- Fe13 Si3 (space group No. 221): r²SCAN Im ε_inter at ħω = 3 eV 13, Im ε_inter at ħω = 5 eV 6.1
- Co1 Ga2 Ni1 Rh4 (space group No. 123): r²SCAN Im ε_inter at ħω = 3 eV 17, Im ε_inter at ħω = 5 eV 6.1
- Al4 Au1 Cu3 Sr2 (space group No. 115): r²SCAN Im ε_inter at ħω = 3 eV 4.6, Im ε_inter at ħω = 5 eV 4.8
- Cr1 Ga1 Nb6 (space group No. 200): r²SCAN Im ε_inter at ħω = 3 eV 17, Im ε_inter at ħω = 5 eV 11
- Hf1 La1 Pd2 (space group No. 166): r²SCAN Im ε_inter at ħω = 3 eV 10, Im ε_inter at ħω = 5 eV 8.8
- Ir1 Ni3 P4 Y2 (space group No. 115): r²SCAN Im ε_inter at ħω = 0.5 eV 44, Im ε_inter at ħω = 0.75 eV 42, Im ε_inter at ħω = 1 eV 35, Im ε_inter at ħω = 1.25 eV 26, Im ε_inter at ħω = 1.5 eV 18, Im ε_inter at ħω = 2 eV 18
- Ag1 Al3 Ba2 Ga4 (space group No. 115): r²SCAN Im ε_inter at ħω = 0.5 eV 53, Im ε_inter at ħω = 0.75 eV 35, Im ε_inter at ħω = 1 eV 28, Im ε_inter at ħω = 1.25 eV 19, Im ε_inter at ħω = 1.5 eV 21, Im ε_inter at ħω = 2 eV 22
- Si10 Ta1 W4 (space group No. 139): r²SCAN Im ε_inter at ħω = 3 eV 22, Im ε_inter at ħω = 5 eV 24